Computed values

Crystal; Space group; Case; Theory; Remark; Surface formation energy [J m-2]
Al₃IrHf₂; P6₃/mmc, no. 194; (101̄0)-oriented surface, t_film = 13.5 Å; N12; doubtful: it includes the strain energy of another functional's geometry; 2.0
NF₃ (nitrogen trifluoride); Pnma, no. 62; (201)-oriented surface; r2SCAN+rVV10; -; 0.1
cubic perovskite Rh₃ScB; -; (110)-oriented surface; DFT (r2SCAN); -; 2.3
Nb3AlC2; P63/mmc; (10-12) surface; DFT (r2SCAN); -; 2.4